Calculated properties

Task: estimate the r²SCAN result for RbNi9CuZn8Te2 (I-4m2).
Answer: mean surface energy of the equilibrium shape 0.62 J/m², share of the equilibrium shape on its main form of face 64 %, flatness of the equilibrium shape 3.58, elongation of the equilibrium shape 1 and formation energy of a 5 nm particle -0.171 eV per atom

Q: What does r²SCAN give for Ti4SiC2 (P63/mmc)?
A: The mean surface energy of the equilibrium shape is 2.179 J/m², the share of the equilibrium shape on its main form of face is 49 %, the flatness of the equilibrium shape is 1, the elongation of the equilibrium shape is 1.02, the sphericity of the equilibrium shape is 0.91 and the formation energy of a 5 nm particle is -0.562 eV per atom.

Q: What does r²SCAN give for HfN$_{3}$Ti$_{2}$ (No. 12)?
A: The mean surface energy of the equilibrium shape is 1.45 J/m², the share of the equilibrium shape on its main form of face is 63 %, the flatness of the equilibrium shape is 1.185, the elongation of the equilibrium shape is 1, the sphericity of the equilibrium shape is 0.80 and the formation energy of a 5 nm particle is -1.769 eV per atom.